## Ge$_{7}$Si$_{9}$ in P1, n-type carriers
r²SCAN with spin–orbit coupling results
remark: The undoped crystal's own electrons and holes change the coefficient by 10 μV/K or more up to 10¹⁸ per cm³ at 600 K and up to 10¹⁹ at 900 K, and the second set's often at heavier doping and lower temperature too. Those values hang on the gap, and on giving electrons and holes the same relaxation time. r2SCAN usually makes a gap too narrow. HSE06 gives these bands a gap of 1.00 eV
highest power factor over relaxation time (300 K): 15 ×10¹⁰ W/(m K² s)
highest power factor over relaxation time (600 K): 36 ×10¹⁰ W/(m K² s)
highest power factor over relaxation time (900 K): 65 ×10¹⁰ W/(m K² s)

## Hf$_{3}$Pd$_{2}$Zn$_{4}$ in C2/m
DFT (r2SCAN) results
states at the Fermi level per eV per atom of its element (Hf 5d): 0.88
states at the Fermi level per eV per atom of its element (Pd 4d): 0.18
states at the Fermi level per eV per atom of its element (Zn 3d): 0.013

## Zr$_{2}$NbPt in P4/mmm
DFT (r2SCAN) results
field gradient Vzz (Zr): 3.08 ×10²¹ V/m²
field gradient's asymmetry (Zr): 0.00
quadrupole coupling size (Zr): 13.1 MHz
highest NQR line (Zr): 3.93 MHz
field gradient Vzz (Nb): 8.52 ×10²¹ V/m²
field gradient's asymmetry (Nb): 0.00

## calcium gallium sulfide (CaGa$_{2}$S$_{4}$) in Cccm, 300 K
DFT (r2SCAN) results
cubic forces at classical thermal displacements percent of harmonic: 17
four phonon percent of heat carrying phonons scattering: 9
tunnelling percent of conductivity: 6